Computed values

[r2SCAN+SOC] Sc₁₂Co₆Cu (space group Im-3, #204): orbital magnetic moment of scandium with spins along the a axis = -0.003 Bohr magnetons, orbital magnetic moment of cobalt with spins along the a axis = 0.030 Bohr magnetons, orbital magnetic moment of copper with spins along the a axis = -0.006 Bohr magnetons
[r2SCAN+SOC] NbFe4Ru (space group F-43m): orbital magnetic moment of niobium with spins along the a axis = -0.019 Bohr magnetons, orbital magnetic moment of iron with spins along the a axis = 0.048 Bohr magnetons, orbital magnetic moment of ruthenium with spins along the a axis = 0.059 Bohr magnetons